Calculated properties

According to r2SCAN+D3(BJ), Se4O9 (R-3) (under biaxial strain of -3% in the (0001) plane) (remark: doubtful) has a strain energy of 8.809 meV per atom.

At the r²SCAN level, MgMnRu2C (P4/mmm) shows a density of states at the Fermi energy of 0.59 per eV per atom.

According to r2SCAN+U, Rb4MnF6 (R-3c) has a hull distance of 16 meV per atom and a D_calc of 3.97 g/cm^3.

According to r²SCAN, La4B4Cl5 (C2/m) has a spectral position of the reflectivity minimum of 420 nm and a reflectance R(λ_dip) of 17 %.

According to HSE06, W on La's site in amorphous La2O3 (mean over sites) (remark: this method missed its lab check; a learned potential made the glass) has a vertical trap level above the valence band edge for q = +1 → +2 of 1.93 eV, an EC − Et, vertical transition +1 → +2 of 2.85 eV, a vertical trap level above the valence band edge for q = 0 → +1 of 2.59 eV, an EC − Et, vertical transition 0 → +1 of 2.18 eV, a vertical trap level above the valence band edge for q = -1 → 0 of 2.92 eV and an EC − Et, vertical transition -1 → 0 of 1.85 eV.

According to LDA, HfZrVN3 (P3m1) (in the HfZrTiN3 lattice) has a density of states N(E) averaged over approximately EF ± 0.2 eV of 0.522 states/eV per atom.

According to r2SCAN+rVV10, glassy Ge–As–Te (49 at.% Ge, 11 at.% As and 40 at.% Te) (remark: a learned potential made the glass) has a material density of 5.367 g/cm^3, an elastic modulus (E) of 31.332 GPa, an average atomic coordination of 3.124, a mean bond length of 2.623 Å and a ΔEf of 0.083 eV atom⁻¹.

According to r²SCAN, Na2NpO2F4 (C2/m) has a cell volume per atom of 14.0 Å^3/atom.

According to r2SCAN+rVV10, CdInAsS (R3m) (at 600 kelvin) has a lattice heat conductivity of 4.8 W/m-K, a lattice contribution to thermal conductivity in the isotopically pure limit of 4.9 W/m-K, a lattice thermal conductivity of a polycrystal with 100 nm grains of 2.8 W/m-K, a phonon thermal diffusivity of 3.2 mm²/s, an isochoric volumetric heat capacity of 1.53 MJ/(m³ K) and a heat-capacity-weighted mean anharmonic linewidth relative to frequency (%) of 2.8.

According to r²SCAN, Ir2RhZn (Pmm2) has an intrinsic resistivity at 300 K of 17.8 μΩ·cm.

According to r2SCAN+rVV10 shifted to the HSE06 gap, C10H8Br2Fe (P2_1) has an absorption threshold for vertical transitions at α = 1 μm⁻¹ of 4.88 eV, a calculated excess of the optical onset over the energy gap of 0.07 eV, an absorption threshold for vertical transitions at α = 10 μm⁻¹ of 6.21 eV, a direct contribution to the absorption coefficient at 589 nm of 0.00 per μm and an ideal PCE at 0.5 μm absorber thickness (direct transitions only) of 0.0 %.

At the r²SCAN level, Hf2AuP (R-3m) shows a N(EF) with SOC of 0.40 per eV per atom.

According to r²SCAN, Y2ZnIn (Fm-3m) has an indium 5p occupation number per atom of 2.7 and a DOS-weighted average of E − EF over occupied In 5p states of -1.93 eV.

According to r²SCAN, TiVB3 (Cmcm) has a reflectance at 450 nm of 50 %, a reflectance at 550 nm of 53 %, a reflectance at 633 nm of 54 % and a reflectance at 650 nm of 54 %.

At the r2SCAN+rVV10 level, KZnSb (P6_3/mmc) shows a mean atoms-in-molecules (AIM) basin volume for K of 22.6 Å³, a mean atoms-in-molecules (AIM) basin volume for Zn of 22.9 Å³ and a mean atoms-in-molecules (AIM) basin volume for Sb of 45.8 Å³.

According to r²SCAN, bixbyite holmia has a Ho root mean square displacement (1D RMSD) at 298 K of 0.061 Å and an O root mean square displacement (1D RMSD) at 298 K of 0.073 Å.

At the MACE-MPA-0 (machine-learned potential) level, VNbC2 (P-6m2) shows a C44 of 95.18 GPa and a Poisson's ratio (Voigt–Reuss–Hill average) of 0.380.

At the HSE06 level, Tl2Zn2CrSe4 (C2/m) shows a calculated direct band gap of 2.12 eV and a calculated SOC-corrected band gap of 1.46 eV.

According to r2SCAN+U, Ba3Co2RuO9 (Cm) has a maximum sphere-projected spin moment of 1.43 μB.

According to MACE-MPA-0 (machine-learned potential), Be2ZnCdTe4 (Pm) has a B0 of 51 GPa.

According to r²SCAN, Cm2CF2 (P-3m1) has a shortest Cm–F bond length of 2.47 Å and a shortest Cm–C bond length of 2.59 Å.

According to HISS, a slab model of the (010) surface of Mg2BN2Br (around 10 angstroms thick, outermost boron swapped out for phosphorus) has a calculated minimum direct band gap of 3.345 eV.

According to r²SCAN, CsKO2Cl (Cm) has a ΔHf of -1.34 eV atom⁻¹.

According to r²SCAN, VFe5Al2 (I4/mmm) has a bare intraband plasma frequency ħω_p of 4.11 eV, a lowest of the three principal unscreened plasma energies of 3.46 eV, a first (lowest) plasmon energy of 17.29 eV, an αs (opaque sample) of 41 %, a fraction of daylight transmitted by a 10-nm-thick film of 17 % and a hyperbolic bandwidth of 0.00 eV.